monoclinic Ta2LaO6(110) surface (C2/m, no. 12) was studied in r2SCAN, where its specific surface energy equals 0.98 J/m². Within r²SCAN shifted to the HSE06 gap, monoclinic ordered LaIn0.5Al0.5O3 (P2_1/c, no. 14) is found to have a refractive index extrapolated to infinite wavelength of 2.02, an electronic part of the relative permittivity (εel) of 4.08, an index of refraction n for 589 nm light of 2.06, an optical birefringence (λ → ∞) of 0.027, a birefringence value (Δn) at λ = 589 nm of 0.028 and a νd of 42. Sc2Mg2CuAgAu2 (P-4m2) was studied in r2SCAN (remark: metallic, and in good metals electrons carry most of the heat), where its B/G ratio equals 2.53, its P-wave velocity VP equals 4.23 km s⁻¹, its transverse acoustic velocity equals 2.15 km s⁻¹, its average acoustic velocity equals 2.41 km s⁻¹, its θD equals 275 K and its lower limit of lattice thermal conductivity equals 0.70 W m⁻¹ K⁻¹. (La2O3)0.333(TiO2)0.667 glass was studied in r²SCAN+rVV10 (remark: a learned potential made the glass; this method failed its lab check; its conductivities tend to be low), where its 100 K thermal conductivity by the Allen-Feldman (AF) method equals 0.406 W m⁻¹ K⁻¹, its 150 K thermal conductivity by the Allen-Feldman (AF) method equals 0.555 W m⁻¹ K⁻¹, its 200 K thermal conductivity by the Allen-Feldman (AF) method equals 0.664 W m⁻¹ K⁻¹, its 250 K thermal conductivity by the Allen-Feldman (AF) method equals 0.742 W m⁻¹ K⁻¹, its 400 K thermal conductivity by the Allen-Feldman (AF) method equals 0.867 W m⁻¹ K⁻¹ and its 500 K thermal conductivity by the Allen-Feldman (AF) method equals 0.905 W m⁻¹ K⁻¹. Nb5V5Si6 (Pm) was studied in r2SCAN, where its ρλ product along the least favorable axis equals 34.4 ×10⁻¹⁶ Ω m² and its current spin polarization equals -18 %. I_S (4-fold site) in orthorhombic Co2BaS3 (Cmcm, no. 63) (substituted fraction x = 1/12) was studied in r2SCAN, where its substitution energy E_sub equals 1.61 eV. Within r2SCAN, tetragonal Ta2Ti2N3 (I4/mmm, no. 139) is found to have a ΔHf of -1.46 eV atom⁻¹. Within r2SCAN, ScHf2Ni4Si4 (Immm) is found to have a free-carrier plasma energy without interband screening of 2.45 eV, a minimum unscreened ħω_p over polarizations of 1.81 eV, an energy of the lowest plasmon mode of 18.70 eV, a total solar absorptance of an opaque surface of 49 %, a daylight transmittance of a 10 nm film of 24 % and a hyperbolic window width of 0.00 eV. ZrMn2CP (Cmcm) was studied in r2SCAN, where its logarithmic derivative of the magnetic moment with respect to volume equals 4.07. orthorhombic SnBiAgSe4 (Imma, no. 74) was studied in r²SCAN+rVV10, where its theoretical bandgap equals 0.00 eV. Within HSE06+D3(BJ), rhombohedral NbTiHfSe6 (R3, no. 146) is found to have an atomic volume of 21.1 Å³ per atom. Within r2SCAN, akimotoite (MgSiO3) (R-3) (+4.5% uniaxial strain along [0001]) is found to have a unit-cell edge length a of 4.708 Å, a unit-cell parameter c of 14.14 Å, a volumetric mass density of 3.685 g/cm³, a nearest-neighbor distance averaged over all atoms of 1.821 Å, a minimum first-shell distance around Si of 1.774 Å and a longest Si–X distance (X = first-shell neighbor) of 1.828 Å. In the lab, unstrained MgSiO3 (akimotoite (ilmenite type), R-3) shows a = 4.736, c = 13.55 Å (298 K). In the lab, unstrained MgSiO3 (ilmenite, R-3) shows a density of 3.8 g/cm³ (298 K). monoclinic Al5CuSe8 (C2, no. 5) was studied in r2SCAN, where its most intense Raman peak equals 138 1/cm, its % of total integrated Raman intensity in the dominant peak equals 24, its scattering efficiency of the most intense Raman band equals 730 ×10⁻⁹ per cm per sr, its total Raman efficiency S_tot equals 3000 ×10⁻⁹ per cm per sr and its orientationally averaged clamped-ion permittivity equals 5.91. tetragonal Cu2CaO2 (I4_1/amd, no. 141) was studied in r2SCAN, where its conduction-band Fröhlich electron–phonon coupling constant equals 1.22, its polaron binding energy E_pol (electron) equals 42 meV, its electron polaron mass equals 0.32 m0, its Fröhlich coupling constant α for holes equals 2.67 and its binding energy of the hole polaron equals 94 meV. rhombohedral ordered In0.25Ga0.75Sb0.75As0.25 (R3m, no. 160) was studied in r2SCAN, where its ΔHf equals -0.27 eV atom⁻¹. Within r2SCAN, CdAlGaSe3Te (P1) (+3% biaxial strain in the (100) plane) (remark: without LO-TO splitting) is found to have a highest phonon wavenumber at q = 0 (without LO–TO splitting) of 348 1/cm. monoclinic CeKBr5 (C2/c, no. 15) was studied in r²SCAN+rVV10 shifted to the HSE06 gap, where its theoretical offset of the absorption onset above the band gap equals 0.06 eV, its direct optical absorption onset E_onset at 10 μm⁻¹ equals 2.56 eV, its direct optical absorption coefficient α at λ = 589 nm equals 0.00 per μm and its ideal solar cell efficiency for a 0.5 μm thick absorber with direct absorption only equals 16.2 %. Within r2SCAN, LaGdO2Cl2 (P4mm) is found to have a magnetic moment per atom of 0.00 μ_B/atom. Within PBEsol, orthorhombic Ga3Sc4N7 (Immm, no. 71) is found to have an atomic volume of 10.4 Å³ per atom. Mg2Pd3 (C2/m) was studied in r2SCAN (remark: metallic, and in good metals electrons carry most of the heat), where its B/G ratio equals 2.68, its P-wave velocity VP equals 4.74 km s⁻¹, its transverse acoustic velocity equals 2.37 km s⁻¹, its average acoustic velocity equals 2.66 km s⁻¹, its θD equals 318 K and its lower limit of lattice thermal conductivity equals 0.85 W m⁻¹ K⁻¹. Within HSE06, monoclinic NpCu2Sr2Se5 (C2/m, no. 12) is found to have a theoretical bandgap of 1.29 eV. Within HSE06 + SOC, ZnWN2 (P63mc) is found to have a maximum hole effective mass over all directions of 0.51 m0, a hole density-of-states effective mass of 0.48 m0 and an effective density of states for holes at T = 300 K of 8.5e+18 per cm³. Ga on Zr's site next to Mg on Zr's site in monoclinic ZrO2 (P21/c) was studied in HSE06 (remark: the host may rearrange around Ga_Zr–Mg_Zr(-1)), where its complex binding energy for (Ga_Zr–Mg_Zr)[1-] formed from Ga_Zr[1-] + Mg_Zr[0] (positive means attraction) equals 0.87 eV. rhombohedral TcLi7O6 (R3, no. 146) was studied in HSE06, where its theoretical Eg (direct) equals 1.36 eV.